Compound & Space group & Method & Remark & Result \\
\hline
tetragonal TiMo$_2$Al & No. 123 & DFT-PBEsol & - & unit-cell volume 61.44 Å³; number of atoms in the cell 4 \\
SrNb2O5 & R3m & DFT-r2SCAN & - & volume of the unit cell (hexagonal axes) 1205 Å³; number of formula units Z 12; volume per atom 12.55 Å³ \\
tetragonal ZrTi$_3$O$_8$ & No. 115 & PET-MAD-S 1.6 (machine-learned potential) & - & unit cell volume 145.1 Å³; number of formula units Z 1 \\
inverse Heusler Fe$_2$CoGa & - & OFR2 & - & unit cell volume 181.3 Å³; number of atoms in the cell 16 \\
monoclinic Y$_2$Al$_3$Si$_2$ & No. 12 & DFT-r2SCAN & - & unit cell volume (14 atoms) 266.6 Å³; volume per atom 19.04 Å³ \\
SrPb2SnTe4 & P4/mmm & PET-OMat-S (machine-learned potential) & - & volume of the conventional unit cell (8 atoms) 284.6 Å³; volume per atom 35.58 Å³ \\
monoclinic Sr$_5$NpN$_5$ & No. 5 & DFT-r2SCAN & - & volume of the conventional unit cell (Z = 2) 425.7 Å³ \\
trigonal InAl$_5$P$_3$Bi$_3$ & No. 156 & PET-MAD-S 1.6 (machine-learned potential) & - & unit cell volume (12 atoms) 320.9 Å³ \\
Cs5CuSbAs & R3m & r2SCAN+D3(BJ)-ATM & - & unit cell volume (hexagonal axes, Z = 3) 983.3 Å³ \\
orthorhombic Hf$_4$Fe$_4$Co$_2$Rh$_2$AlIn$_3$ & No. 42 & DFT-PBEsol & - & unit-cell volume 938.0 Å³; number of formula units Z 4; volume per atom 14.66 Å³ \\
tetragonal TiTe & No. 129 & rev-vdW-DF2 & doubtful: it relaxed to a cell whose proportions differ from the given one's by over 8% & volume of the conventional unit cell (Z = 2) 88.94 Å³ \\
orthorhombic BaMg$_{16}$Zn$_{15}$Te$_{32}$ & No. 22 & HSEsol & - & cell volume V (Z = 4) 7962 Å³ \\